Calculated properties

Within r²SCAN, SrAu₂ZnGa₂ (No. 164) is found to have a resistivity times mean free path along worst axis of 71.3 ×10⁻¹⁶ Ω m².
Sc6BiSb5 (C2/m) was studied in r²SCAN+rVV10, where its states at Fermi level with spin-orbit coupling equals 0.15 per eV per atom.
SrNiIrAl₅ (No. 44) was studied in r²SCAN, where its states at the Fermi level equals 0.39 per eV per atom.
Within r²SCAN, ZnTiN₂ (No. 33) (600 K) is found to have a lattice thermal conductivity of 11 W/(m K), an isotopically pure lattice thermal conductivity of 11 W/(m K), a lattice thermal conductivity in 100 nm grains of 6.1 W/(m K), a lattice thermal diffusivity of 3.5 mm²/s, an isochoric heat capacity of 3.17 MJ/(m³ K) and a heat capacity weighted anharmonic linewidth percent of frequency of 2.7.